DFT results

ordered Mg₀.₅Zn₀.₅Pd in P4/mmm, #123 by r²SCAN → mean Bader basin volume V_Bader of Mg 5.2 Å^3, mean Bader basin volume V_Bader of Pd 20.2 Å^3, mean Bader basin volume V_Bader of Zn 12.9 Å^3
MnNi₅Al₄ in P4/mmm, #123 by r²SCAN → mean Bader basin volume V_Bader of Mn 11.0 Å^3, mean Bader basin volume V_Bader of Ni 16.9 Å^3, mean Bader basin volume V_Bader of Al 5.8 Å^3
Ba₂PdThO₆ in Fm3̄m, #225 by r²SCAN → mean Bader basin volume V_Bader of Ba 23.2 Å^3, mean Bader basin volume V_Bader of Pd 10.7 Å^3, mean Bader basin volume V_Bader of Th 16.6 Å^3, mean Bader basin volume V_Bader of O 13.4 Å^3
Rb₄AgAuAs₂ in C2/m, #12 by r2SCAN+rVV10 → mean Bader basin volume V_Bader of Rb 28.9 Å^3, mean Bader basin volume V_Bader of Ag 29.4 Å^3, mean Bader basin volume V_Bader of Au 33.5 Å^3, mean Bader basin volume V_Bader of As 37.9 Å^3
Ta2MoS6 in C2/m by r2SCAN+rVV10 → mean Bader basin volume V_Bader of Ta 11.7 Å^3, mean Bader basin volume V_Bader of Mo 13.2 Å^3, mean Bader basin volume V_Bader of S 23.3 Å^3
Ti₄Zn₂In₃ in C2/m, #12 by r²SCAN → mean Bader basin volume V_Bader of Ti 13.7 Å^3, mean Bader basin volume V_Bader of Zn 19.0 Å^3, mean Bader basin volume V_Bader of In 23.4 Å^3
AgAu₄ZnAl₂ in R3̄m, #166 by r²SCAN → mean Bader basin volume V_Bader of Ag 15.5 Å^3, mean Bader basin volume V_Bader of Au 22.1 Å^3, mean Bader basin volume V_Bader of Zn 10.9 Å^3, mean Bader basin volume V_Bader of Al 7.7 Å^3
CaSc₄Al₅ in P4/mmm, #123 by r²SCAN → mean Bader basin volume V_Bader of Ca 14.7 Å^3, mean Bader basin volume V_Bader of Sc 12.7 Å^3, mean Bader basin volume V_Bader of Al 27.4 Å^3
Ti₆MoAl₃ in P2₁/m, #11 by r²SCAN → mean Bader basin volume V_Bader of Ti 12.9 Å^3, mean Bader basin volume V_Bader of Mo 24.2 Å^3, mean Bader basin volume V_Bader of Al 20.7 Å^3
CaAg₇Zn₅ in Imm2, #44 by r²SCAN → mean Bader basin volume V_Bader of Ca 14.0 Å^3, mean Bader basin volume V_Bader of Ag 19.4 Å^3, mean Bader basin volume V_Bader of Zn 14.4 Å^3
RbRuCl₆ in R3̄m, #166 by r2SCAN+rVV10 → mean Bader basin volume V_Bader of Rb 26.5 Å^3, mean Bader basin volume V_Bader of Ru 11.8 Å^3, mean Bader basin volume V_Bader of Cl 28.8 Å^3
K₃BSe₃ in C2/c, #15 by r2SCAN+rVV10 → mean Bader basin volume V_Bader of K 22.7 Å^3, mean Bader basin volume V_Bader of B 9.0 Å^3, mean Bader basin volume V_Bader of Se 43.9 Å^3
K₂AgCl₄ in P4/mmm, #123 by r2SCAN+rVV10 → mean Bader basin volume V_Bader of K 20.5 Å^3, mean Bader basin volume V_Bader of Ag 21.4 Å^3, mean Bader basin volume V_Bader of Cl 32.1 Å^3
Mg5RhCu4 in P4/mmm by r²SCAN → mean Bader basin volume V_Bader of Mg 5.7 Å^3, mean Bader basin volume V_Bader of Rh 26.1 Å^3, mean Bader basin volume V_Bader of Cu 24.1 Å^3
C36 HfZn₂ in P6₃/mmc, #194 by r²SCAN → mean Bader basin volume V_Bader of Hf 16.9 Å^3, mean Bader basin volume V_Bader of Zn 15.7 Å^3
NaAuS in Ccce, #68 by r²SCAN → mean Bader basin volume V_Bader of Na 9.7 Å^3, mean Bader basin volume V_Bader of Au 29.0 Å^3, mean Bader basin volume V_Bader of S 30.3 Å^3